Simulation summary

| compound | symmetry | method | N 2p electron count per atom (filled states) | centroid of the occupied N 2p PDOS (E_VBM = 0) [eV] | H 1s electron count per atom (filled states) | centroid of the occupied H 1s PDOS (E_VBM = 0) [eV] | Pr 5d electron count per atom (filled states) | centroid of the occupied Pr 5d PDOS (E_VBM = 0) [eV] |
|---|---|---|---|---|---|---|---|---|
| C9H16Cl2NO8Pr | P-1 | r2SCAN+rVV10 | 3.1 | -6.43 | 0.5 | -5.80 | 1.1 | -3.69 |